Simulation summary

DFT-r2SCAN gives Ba₄Ta₂O₉ (#165) a bulk/shear modulus ratio of 3.15, a P-wave velocity V_P of 4.20 km s⁻¹, a v_t of 1.98 km s⁻¹, a v_m of 2.23 km s⁻¹, a Debye characteristic temperature of 257 K and a κ_ph,min of 0.68 W/(m·K).

DFT-r2SCAN gives TiCoCuGa (F-43m) (remark: metallic, and in good metals electrons carry most of the heat) a bulk/shear modulus ratio of 2.11, a P-wave velocity V_P of 5.75 km s⁻¹, a v_t of 3.10 km s⁻¹, a v_m of 3.46 km s⁻¹, a Debye characteristic temperature of 439 K and a κ_ph,min of 1.2 W/(m·K).

DFT-r2SCAN gives Mg₂ZnF₆ (#164) a bulk/shear modulus ratio of 1.94, a P-wave velocity V_P of 5.95 km s⁻¹, a v_t of 3.29 km s⁻¹, a v_m of 3.67 km s⁻¹, a Debye characteristic temperature of 487 K and a κ_ph,min of 1.4 W/(m·K).

DFT-r2SCAN predicts that Y5NiZn4 (P4/mmm) (remark: metallic, and in good metals electrons carry most of the heat) has a bulk/shear modulus ratio of 1.94, a P-wave velocity V_P of 4.48 km s⁻¹, a v_t of 2.48 km s⁻¹, a v_m of 2.76 km s⁻¹, a Debye characteristic temperature of 294 K and a κ_ph,min of 0.67 W/(m·K).

r²SCAN+rVV10 predicts that C₄H₈Br₂CuN₂O₄ (#15) has a bulk/shear modulus ratio of 2.07, a P-wave velocity V_P of 3.71 km s⁻¹, a v_t of 2.01 km s⁻¹, a v_m of 2.25 km s⁻¹, a Debye characteristic temperature of 300 K and a κ_ph,min of 0.87 W/(m·K).

DFT-r2SCAN predicts that K2WO4 (C2/m) has a bulk/shear modulus ratio of 3.27, a P-wave velocity V_P of 3.31 km s⁻¹, a v_t of 1.54 km s⁻¹, a v_m of 1.74 km s⁻¹, a Debye characteristic temperature of 196 K and a κ_ph,min of 0.51 W/(m·K).

DFT-r2SCAN gives PtCuAl4 (P4/mmm) (remark: metallic, and in good metals electrons carry most of the heat) a bulk/shear modulus ratio of 2.28, a P-wave velocity V_P of 5.57 km s⁻¹, a v_t of 2.93 km s⁻¹, a v_m of 3.28 km s⁻¹, a Debye characteristic temperature of 383 K and a κ_ph,min of 0.98 W/(m·K).

DFT-r2SCAN gives La₃CuAl (#12) (remark: metallic, and in good metals electrons carry most of the heat) a bulk/shear modulus ratio of 2.58, a P-wave velocity V_P of 3.18 km s⁻¹, a v_t of 1.61 km s⁻¹, a v_m of 1.80 km s⁻¹, a Debye characteristic temperature of 176 K and a κ_ph,min of 0.38 W/(m·K).

DFT-r2SCAN predicts that Gd2CuO4 (Cmce) has a bulk/shear modulus ratio of 2.92, a P-wave velocity V_P of 4.89 km s⁻¹, a v_t of 2.37 km s⁻¹, a v_m of 2.66 km s⁻¹, a Debye characteristic temperature of 338 K and a κ_ph,min of 0.98 W/(m·K).

DFT-r2SCAN gives Sr₂NiRh₄Sb₃ (#115) (remark: metallic, and in good metals electrons carry most of the heat) a bulk/shear modulus ratio of 3.17, a P-wave velocity V_P of 4.38 km s⁻¹, a v_t of 2.07 km s⁻¹, a v_m of 2.33 km s⁻¹, a Debye characteristic temperature of 252 K and a κ_ph,min of 0.63 W/(m·K).

DFT-r2SCAN gives La₆Mg₅Ga (#65) (remark: metallic, and in good metals electrons carry most of the heat) a bulk/shear modulus ratio of 1.73, a P-wave velocity V_P of 3.74 km s⁻¹, a v_t of 2.13 km s⁻¹, a v_m of 2.37 km s⁻¹, a Debye characteristic temperature of 226 K and a κ_ph,min of 0.46 W/(m·K).

DFT-r2SCAN gives Ca₂Ta₂O₇ (calcium pyrotantalate) (#63) a bulk/shear modulus ratio of 2.00, a P-wave velocity V_P of 6.33 km s⁻¹, a v_t of 3.47 km s⁻¹, a v_m of 3.87 km s⁻¹, a Debye characteristic temperature of 485 K and a κ_ph,min of 1.3 W/(m·K).

r²SCAN+rVV10 predicts that CdIn4As4S (R3m) has a bulk/shear modulus ratio of 2.30, a P-wave velocity V_P of 4.17 km s⁻¹, a v_t of 2.19 km s⁻¹, a v_m of 2.45 km s⁻¹, a Debye characteristic temperature of 241 K and a κ_ph,min of 0.52 W/(m·K).

DFT-r2SCAN gives Ca₄SiP₄ (#218) a bulk/shear modulus ratio of 1.58, a P-wave velocity V_P of 6.74 km s⁻¹, a v_t of 3.95 km s⁻¹, a v_m of 4.38 km s⁻¹, a Debye characteristic temperature of 457 K and a κ_ph,min of 1.0 W/(m·K).

DFT-r2SCAN gives ZrCuAl₂ (#166) (remark: metallic, and in good metals electrons carry most of the heat) a bulk/shear modulus ratio of 1.40, a P-wave velocity V_P of 6.82 km s⁻¹, a v_t of 4.12 km s⁻¹, a v_m of 4.56 km s⁻¹, a Debye characteristic temperature of 538 K and a κ_ph,min of 1.3 W/(m·K).

DFT-r2SCAN gives BaZn2(PO4)2 (P21/c) a bulk/shear modulus ratio of 2.65, a P-wave velocity V_P of 4.85 km s⁻¹, a v_t of 2.43 km s⁻¹, a v_m of 2.73 km s⁻¹, a Debye characteristic temperature of 331 K and a κ_ph,min of 0.90 W/(m·K).

DFT-r2SCAN gives SrRh₂SiP (#107) (remark: metallic, and in good metals electrons carry most of the heat) a bulk/shear modulus ratio of 1.27, a P-wave velocity V_P of 4.80 km s⁻¹, a v_t of 2.98 km s⁻¹, a v_m of 3.28 km s⁻¹, a Debye characteristic temperature of 376 K and a κ_ph,min of 0.89 W/(m·K).

DFT-r2SCAN gives half-Heusler HoAuSn a bulk/shear modulus ratio of 1.93, a P-wave velocity V_P of 3.81 km s⁻¹, a v_t of 2.11 km s⁻¹, a v_m of 2.35 km s⁻¹, a Debye characteristic temperature of 240 K and a κ_ph,min of 0.53 W/(m·K).

DFT-r2SCAN predicts that Zr3MnN (Cmcm) (remark: metallic, and in good metals electrons carry most of the heat) has a bulk/shear modulus ratio of 1.57, a P-wave velocity V_P of 5.80 km s⁻¹, a v_t of 3.41 km s⁻¹, a v_m of 3.77 km s⁻¹, a Debye characteristic temperature of 435 K and a κ_ph,min of 1.0 W/(m·K).

DFT-r2SCAN predicts that Y₆Pt₂C (#14) (remark: metallic, and in good metals electrons carry most of the heat) has a bulk/shear modulus ratio of 2.73, a P-wave velocity V_P of 3.76 km s⁻¹, a v_t of 1.86 km s⁻¹, a v_m of 2.09 km s⁻¹, a Debye characteristic temperature of 214 K and a κ_ph,min of 0.49 W/(m·K).

DFT-r2SCAN predicts that MnPd₅P (#123) (remark: metallic, and in good metals electrons carry most of the heat) has a bulk/shear modulus ratio of 2.69, a P-wave velocity V_P of 5.09 km s⁻¹, a v_t of 2.54 km s⁻¹, a v_m of 2.85 km s⁻¹, a Debye characteristic temperature of 345 K and a κ_ph,min of 0.93 W/(m·K).

DFT-r2SCAN predicts that Zr₄AlGe₇ (#119) (remark: metallic, and in good metals electrons carry most of the heat) has a bulk/shear modulus ratio of 1.41, a P-wave velocity V_P of 5.77 km s⁻¹, a v_t of 3.48 km s⁻¹, a v_m of 3.85 km s⁻¹, a Debye characteristic temperature of 436 K and a κ_ph,min of 1.0 W/(m·K).

r²SCAN+U gives CrVO3 (R3c) a bulk/shear modulus ratio of 2.16, a P-wave velocity V_P of 8.55 km s⁻¹, a v_t of 4.57 km s⁻¹, a v_m of 5.11 km s⁻¹, a Debye characteristic temperature of 707 K and a κ_ph,min of 2.1 W/(m·K).

DFT-r2SCAN gives Ti₂FeGa (#123) (remark: metallic, and in good metals electrons carry most of the heat) a bulk/shear modulus ratio of 1.97, a P-wave velocity V_P of 5.91 km s⁻¹, a v_t of 3.25 km s⁻¹, a v_m of 3.63 km s⁻¹, a Debye characteristic temperature of 442 K and a κ_ph,min of 1.2 W/(m·K).

r²SCAN+U predicts that FeAsO₄ (iron(III) arsenate) (#2) has a bulk/shear modulus ratio of 1.28, a P-wave velocity V_P of 4.36 km s⁻¹, a v_t of 2.70 km s⁻¹, a v_m of 2.98 km s⁻¹, a Debye characteristic temperature of 370 K and a κ_ph,min of 0.95 W/(m·K).

DFT-r2SCAN predicts that CaPd₄In₂Sn (#166) (remark: metallic, and in good metals electrons carry most of the heat) has a bulk/shear modulus ratio of 3.84, a P-wave velocity V_P of 3.88 km s⁻¹, a v_t of 1.71 km s⁻¹, a v_m of 1.93 km s⁻¹, a Debye characteristic temperature of 217 K and a κ_ph,min of 0.58 W/(m·K).

DFT-r2SCAN predicts that SrPd3Si2 (Imma) (remark: metallic, and in good metals electrons carry most of the heat) has a bulk/shear modulus ratio of 2.43, a P-wave velocity V_P of 5.09 km s⁻¹, a v_t of 2.62 km s⁻¹, a v_m of 2.94 km s⁻¹, a Debye characteristic temperature of 337 K and a κ_ph,min of 0.85 W/(m·K).

DFT-r2SCAN predicts that Y₂Mg₃Zn₃ (#160) (remark: metallic, and in good metals electrons carry most of the heat) has a bulk/shear modulus ratio of 1.56, a P-wave velocity V_P of 4.88 km s⁻¹, a v_t of 2.87 km s⁻¹, a v_m of 3.18 km s⁻¹, a Debye characteristic temperature of 345 K and a κ_ph,min of 0.78 W/(m·K).

DFT-r2SCAN gives Ca2Rh4Ga3Ge (P-4m2) (remark: metallic, and in good metals electrons carry most of the heat) a bulk/shear modulus ratio of 3.81, a P-wave velocity V_P of 4.71 km s⁻¹, a v_t of 2.08 km s⁻¹, a v_m of 2.34 km s⁻¹, a Debye characteristic temperature of 266 K and a κ_ph,min of 0.72 W/(m·K).

DFT-r2SCAN predicts that Mg3V2O8 (R-3m) has a bulk/shear modulus ratio of 1.77, a P-wave velocity V_P of 7.89 km s⁻¹, a v_t of 4.48 km s⁻¹, a v_m of 4.98 km s⁻¹, a Debye characteristic temperature of 667 K and a κ_ph,min of 1.9 W/(m·K).

r²SCAN+rVV10 predicts that C4H14Cl4HgN2 (P21/c) has a bulk/shear modulus ratio of 2.71, a P-wave velocity V_P of 3.49 km s⁻¹, a v_t of 1.74 km s⁻¹, a v_m of 1.95 km s⁻¹, a Debye characteristic temperature of 263 K and a κ_ph,min of 0.80 W/(m·K).

r²SCAN+U gives SrMn(AsO₄)₂ (#12) a bulk/shear modulus ratio of 1.45, a P-wave velocity V_P of 5.55 km s⁻¹, a v_t of 3.32 km s⁻¹, a v_m of 3.68 km s⁻¹, a Debye characteristic temperature of 464 K and a κ_ph,min of 1.2 W/(m·K).